| formula | space group | theory | volume per atom [A^3/atom] |
|---|---|---|---|
| AgNa2LaI6 | R3 | r2SCAN | 39.2 |